Calculations on ZnLa (space group Pm-3m) with MACE-MPA-0 (machine-learned potential) yield a bulk elastic modulus of 44 GPa.
Calculations on antifluorite lithium sulfide (space group Fm-3m) (under +3% shear between [110] and [001]) with DFT-PBE yield a minimum optical phonon frequency ω_min at the Γ point (imaginary modes negative) of 304.3 1/cm.
Calculations on Sr4CaSb4 (space group Cmce) with DFT-HSE06 yield a theoretical Eg (direct) of 0.91 eV.
With DFT-r2SCAN, we obtain for RuMg6O8 (space group Fm-3m) a net magnetization of 0.00 μ_B/atom.
Calculations on SnNaRbF6 (space group Pbcn) with r2SCAN+rVV10 yield a calculated density of 4.04 g/cm³, a formation energy ΔEcp relative to the most competing phases of 5 meV per atom and a cohesive energy (E_coh) of 4.20 eV per atom.
With r2SCAN+U, we obtain for FeLiRb2F6 (space group P4/mmm) a largest local moment of 4.04 Bohr magnetons, a saturation magnetic polarisation Js of 0.00 T and an energy change from FM to the most stable non-FM ordering of -46 meV per magnetic atom.
With DFT-PBEsol, we obtain for ScHfN2 (space group P4/mmm) a volume of 11.2 Å^3/atom.
With DFT-r2SCAN, we obtain for WNb3 (space group P4/mmm) (remark: without LO-TO splitting) a highest Γ-point phonon frequency of 237 1/cm.